Computed values

Calculations on cubic Ag (111) on top of cubic ScNiSb (110), fit 3 with r²SCAN+rVV10 yield a shortest distance across the interface of 2.59 Å and an interface dipole potential of 0.592 eV. With DFT-r2SCAN, we obtain for rhombohedral ordered In<sub>0.2</sub>Al<sub>0.8</sub>P<sub>0.6</sub>As<sub>0.4</sub> (space group R3m, rhombohedral) (external pressure of 1.5 GPa) a static dielectric constant ε<sub>0</sub> of 10. With DFT-r2SCAN, we obtain for orthorhombic Sn<sub>2</sub>P (space group Cmcm, orthorhombic) a ħω_p of 6.29 eV, an rms Fermi velocity ⟨v_F²⟩^(1/2) of 10.9 ×10⁵ m/s, a λ × ρ<sub>0</sub> of 14.3 ×10⁻¹⁶ Ω m², a minimum plasma energy ħω_p of 5.29 eV, a maximum plasma frequency of 6.92 eV and an electrical resistivity times electron mean free path (ρ·λ) for transport along the best axis of 12.5 ×10⁻¹⁶ Ω m². Calculations on the (112) surface of TiGeO4 (space group I-4m2) (ending in 2 O over TiGe, from the bulk band edges) with DFT-HSE06 yield a surface IP of 9.2 eV.